DFT results

Crystal; Symmetry; Theory; Principal component of the electric field gradient at the magnesium site [×10²¹ V/m²]; ηQ(Mg); Magnitude of CQ(Mg) [MHz]; Maximum magnesium nuclear quadrupole resonance (NQR) frequency [MHz]; Principal component of the electric field gradient at the tin site [×10²¹ V/m²]; ηQ(Sn)
MgSnGe2O6; C2/c, #15; DFT-r2SCAN; -3.32; 0.83; 16.0; 4.35; -25.3; 0.19